With G₀W₀@r2SCAN, we obtain for cubic indium sulfide (In3S4) [No. 227] an inelastic mean free path of electrons at 5 eV by G0W0 of 0.62 nm and a lifetime of holes at 2 eV by G0W0 of 4.0 fs.